Computed values

Task: estimate the r2SCAN meta-GGA result for ScV2Ga4 in I4/mmm.
Answer: rms displacement at 298 K (Sc, c) 0.092 Å, rms displacement at 298 K (Sc, perpendicular to c) 0.081 Å, rms displacement at 298 K (V, c) 0.063 Å, rms displacement at 298 K (V, perpendicular to c) 0.065 Å, rms displacement at 298 K (Ga, c) 0.087 Å and rms displacement at 298 K (Ga, perpendicular to c) 0.073 Å

Q: What does r2SCAN meta-GGA give for orthorhombic GaSbO<sub>4</sub> in Cmmm?
A: The rms displacement at 298 K (O, a) is 0.071 Å, the rms displacement at 298 K (O, b) is 0.076 Å and the rms displacement at 298 K (O, c) is 0.060 Å.

Q: What does r2SCAN meta-GGA give for hexagonal BaCa<sub>2</sub>In<sub>6</sub>O<sub>12</sub> in P-6?
A: The rms displacement at 298 K (Ba, c) is 0.084 Å, the rms displacement at 298 K (Ba, perpendicular to c) is 0.095 Å, the rms displacement at 298 K (Ca, c) is 0.071 Å, the rms displacement at 298 K (Ca, perpendicular to c) is 0.082 Å, the rms displacement at 298 K (In, c) is 0.061 Å and the rms displacement at 298 K (In, perpendicular to c) is 0.066 Å.

Task: estimate the r²SCAN+U result for MgFeCrO4 in P4122.
Answer: rms displacement at 298 K (Mg, c) 0.070 Å, rms displacement at 298 K (Mg, perpendicular to c) 0.070 Å, rms displacement at 298 K (Fe, c) 0.067 Å, rms displacement at 298 K (Fe, perpendicular to c) 0.066 Å, rms displacement at 298 K (Cr, c) 0.057 Å and rms displacement at 298 K (Cr, perpendicular to c) 0.058 Å

Task: estimate the r2SCAN meta-GGA result for K2Mg(H2P2O7)2·2H2O in P-1.
Answer: rms displacement at 298 K (O, a) 0.134 Å, rms displacement at 298 K (O, b) 0.143 Å and rms displacement at 298 K (O, c) 0.127 Å

Task: estimate the r2SCAN meta-GGA result for Na2Si2O5 in P21/c.
Answer: rms displacement at 298 K (Na, a) 0.110 Å, rms displacement at 298 K (Na, b) 0.113 Å, rms displacement at 298 K (Na, c) 0.113 Å, rms displacement at 298 K (Si, a) 0.074 Å, rms displacement at 298 K (Si, b) 0.073 Å and rms displacement at 298 K (Si, c) 0.081 Å

Task: estimate the r²SCAN+rVV10 result for hexagonal Cs<sub>2</sub>RbAs in P6<sub>3</sub>/mmc.
Answer: rms displacement at 298 K (Cs, c) 0.182 Å, rms displacement at 298 K (Cs, perpendicular to c) 0.231 Å, rms displacement at 298 K (Rb, c) 0.352 Å, rms displacement at 298 K (Rb, perpendicular to c) 0.171 Å, rms displacement at 298 K (As, c) 0.179 Å and rms displacement at 298 K (As, perpendicular to c) 0.166 Å

Q: What does r2SCAN meta-GGA give for Gd2Si2O7 in C2/m?
A: The rms displacement at 298 K (O, a) is 0.089 Å, the rms displacement at 298 K (O, b) is 0.106 Å and the rms displacement at 298 K (O, c) is 0.094 Å.

Task: estimate the r2SCAN meta-GGA result for monoclinic BaIn<sub>2</sub>F<sub>8</sub> in C2/m.
Answer: rms displacement at 298 K (Ba, a) 0.090 Å, rms displacement at 298 K (Ba, b) 0.082 Å, rms displacement at 298 K (Ba, c) 0.083 Å, rms displacement at 298 K (In, a) 0.070 Å, rms displacement at 298 K (In, b) 0.075 Å and rms displacement at 298 K (In, c) 0.070 Å

Task: estimate the r2SCAN meta-GGA result for BaCuSi2P3 in P21/m.
Answer: rms displacement at 298 K (Ba, a) 0.110 Å, rms displacement at 298 K (Ba, b) 0.135 Å, rms displacement at 298 K (Ba, c) 0.114 Å, rms displacement at 298 K (Cu, a) 0.158 Å, rms displacement at 298 K (Cu, b) 0.101 Å and rms displacement at 298 K (Cu, c) 0.154 Å

Task: estimate the r2SCAN meta-GGA result for rhombohedral PbZnF<sub>6</sub> in R-3.
Answer: rms displacement at 298 K (Pb, c) 0.090 Å, rms displacement at 298 K (Pb, perpendicular to c) 0.101 Å, rms displacement at 298 K (Zn, c) 0.098 Å, rms displacement at 298 K (Zn, perpendicular to c) 0.109 Å, rms displacement at 298 K (F, c) 0.135 Å and rms displacement at 298 K (F, perpendicular to c) 0.132 Å

Q: What does r²SCAN+rVV10 give for monoclinic Cs<sub>2</sub>GeS<sub>4</sub> in C2/m?
A: The rms displacement at 298 K (Cs, a) is 0.156 Å, the rms displacement at 298 K (Cs, b) is 0.167 Å, the rms displacement at 298 K (Cs, c) is 0.150 Å, the rms displacement at 298 K (Ge, a) is 0.122 Å, the rms displacement at 298 K (Ge, b) is 0.138 Å and the rms displacement at 298 K (Ge, c) is 0.125 Å.

Task: estimate the r²SCAN+U result for orthorhombic FeVO<sub>4</sub> in Cmcm.
Answer: rms displacement at 298 K (Fe, a) 0.077 Å, rms displacement at 298 K (Fe, b) 0.076 Å, rms displacement at 298 K (Fe, c) 0.069 Å, rms displacement at 298 K (V, a) 0.060 Å, rms displacement at 298 K (V, b) 0.065 Å and rms displacement at 298 K (V, c) 0.072 Å

Q: What does r2SCAN meta-GGA give for monoclinic CuGeSiP<sub>3</sub> in Cm?
A: The rms displacement at 298 K (Si, a) is 0.076 Å, the rms displacement at 298 K (Si, b) is 0.078 Å, the rms displacement at 298 K (Si, c) is 0.077 Å, the rms displacement at 298 K (P, a) is 0.077 Å, the rms displacement at 298 K (P, b) is 0.079 Å and the rms displacement at 298 K (P, c) is 0.077 Å.

Q: What does r2SCAN meta-GGA give for monoclinic LiInW<sub>2</sub>O<sub>8</sub> in C2/c?
A: The rms displacement at 298 K (W, a) is 0.071 Å, the rms displacement at 298 K (W, b) is 0.070 Å, the rms displacement at 298 K (W, c) is 0.061 Å, the rms displacement at 298 K (O, a) is 0.084 Å, the rms displacement at 298 K (O, b) is 0.090 Å and the rms displacement at 298 K (O, c) is 0.084 Å.

Task: estimate the r²SCAN+rVV10 result for tetragonal AgGaSe<sub>2</sub> in P-4m2.
Answer: rms displacement at 298 K (Ag, c) 0.163 Å, rms displacement at 298 K (Ag, perpendicular to c) 0.219 Å, rms displacement at 298 K (Ga, c) 0.126 Å, rms displacement at 298 K (Ga, perpendicular to c) 0.114 Å, rms displacement at 298 K (Se, c) 0.122 Å and rms displacement at 298 K (Se, perpendicular to c) 0.136 Å

Task: estimate the r²SCAN+rVV10 result for CuAuIn2Te4 in I-42m.
Answer: rms displacement at 298 K (Cu, c) 0.157 Å, rms displacement at 298 K (Cu, perpendicular to c) 0.145 Å, rms displacement at 298 K (Au, c) 0.254 Å, rms displacement at 298 K (Au, perpendicular to c) 0.178 Å, rms displacement at 298 K (In, c) 0.127 Å and rms displacement at 298 K (In, perpendicular to c) 0.127 Å

Q: What does r2SCAN meta-GGA give for Pt4SeS3 in P-4m2?
A: The rms displacement at 298 K (Pt, c) is 0.055 Å, the rms displacement at 298 K (Pt, perpendicular to c) is 0.079 Å, the rms displacement at 298 K (Se, c) is 0.053 Å, the rms displacement at 298 K (Se, perpendicular to c) is 0.075 Å, the rms displacement at 298 K (S, c) is 0.054 Å and the rms displacement at 298 K (S, perpendicular to c) is 0.075 Å.

Task: estimate the r2SCAN meta-GGA result for rhombohedral MgGe(BO<sub>3</sub>)<sub>2</sub> in R-3.
Answer: rms displacement at 298 K (O, c) 0.074 Å and rms displacement at 298 K (O, perpendicular to c) 0.060 Å

Q: What does r2SCAN meta-GGA give for Mg5MnSe6 in C2/m?
A: The rms displacement at 298 K (Se, a) is 0.088 Å, the rms displacement at 298 K (Se, b) is 0.087 Å and the rms displacement at 298 K (Se, c) is 0.088 Å.

Task: estimate the r²SCAN+rVV10 result for Cs2Ni3Se4 in Fmmm.
Answer: rms displacement at 298 K (Cs, a) 0.126 Å, rms displacement at 298 K (Cs, b) 0.130 Å, rms displacement at 298 K (Cs, c) 0.151 Å, rms displacement at 298 K (Ni, a) 0.105 Å, rms displacement at 298 K (Ni, b) 0.104 Å and rms displacement at 298 K (Ni, c) 0.125 Å

Q: What does r²SCAN+U give for orthorhombic Sr<sub>2</sub>FeO<sub>3</sub> in Immm?
A: The rms displacement at 298 K (O, a) is 0.106 Å, the rms displacement at 298 K (O, b) is 0.080 Å and the rms displacement at 298 K (O, c) is 0.077 Å.

Q: What does r²SCAN+U give for orthorhombic MnTi<sub>2</sub>SbO<sub>8</sub> in Cmmm?
A: The rms displacement at 298 K (Sb, a) is 0.061 Å, the rms displacement at 298 K (Sb, b) is 0.055 Å, the rms displacement at 298 K (Sb, c) is 0.047 Å, the rms displacement at 298 K (O, a) is 0.081 Å, the rms displacement at 298 K (O, b) is 0.075 Å and the rms displacement at 298 K (O, c) is 0.066 Å.

Task: estimate the r2SCAN meta-GGA result for monoclinic Na<sub>5</sub>PuO<sub>6</sub> in C2/m.
Answer: rms displacement at 298 K (Na, a) 0.138 Å, rms displacement at 298 K (Na, b) 0.104 Å, rms displacement at 298 K (Na, c) 0.138 Å, rms displacement at 298 K (Pu, a) 0.067 Å, rms displacement at 298 K (Pu, b) 0.065 Å and rms displacement at 298 K (Pu, c) 0.070 Å